r2SCAN+rVV10 predicts that Rb3CePu2S6 (C2/m) has an electrons per atom (filled shells, Rb 4p) of 6.0, a band centre from the valence band top (filled shells, Rb 4p) of -11.91 eV, an electrons per atom (filled shells, Ce 5d) of 1.7, an electrons per atom (filled shells, Ce 4f) of 1.2, a band centre from the valence band top (filled shells, Ce 4f) of -0.27 eV and an electrons per atom (filled shells, Pu 6d) of 2.0.
r2SCAN+rVV10 predicts that Cl2 I1 La1 (P21/m, no. 11) has a quadrupole coupling size (I) of 136 MHz and a highest NQR line (I) of 36.4 MHz.